DFT results

1. ZnCN2 (space group I-42d): r2SCAN highest polar longitudinal frequency 2233 cm-1
2. BaMnGaF7 (space group C2/c, No. 15): r2SCAN+U and HSE06 highest polar longitudinal frequency 567 cm-1
3. SrCoRhO6 (space group P1, No. 1): r2SCAN+U and HSE06 highest polar longitudinal frequency 685 cm-1
4. Ag3Zr2F14 (space group P-1, No. 2): r2SCAN and HSE06 highest polar longitudinal frequency 663 cm-1
5. LuRuO4 (space group P21/c): r2SCAN and HSE06 highest polar longitudinal frequency 782 cm-1
6. La2N2Te (space group C2/c, No. 15): r2SCAN highest polar longitudinal frequency 494 cm-1
7. GeTe2F12 (space group Pnnm): r2SCAN highest polar longitudinal frequency 700 cm-1
8. AcOCl (space group P4/nmm, No. 129): r2SCAN highest polar longitudinal frequency 512 cm-1